Simulation summary

| compound | space group | method | elastic constant (C11) [GPa] | elastic constant (C12) [GPa] | elastic constant (C44) [GPa] |
|---|---|---|---|---|---|
| MnRhPtZn | F-43m | r2SCAN | 233 | 165 | 112 |